Formula & Space group & Theory & RPBE-calculated adsorption energy E_ads for COOH [eV] & RPBE-calculated adsorption energy E_ads for HCOO [eV] & E_ads(COOH) − E_ads(HCOO) (RPBE) [eV] \\
\hline
Fe2NdGe2(103) surface & I4/mmm & RPBE & -0.92 & -2.01 & 1.088 \\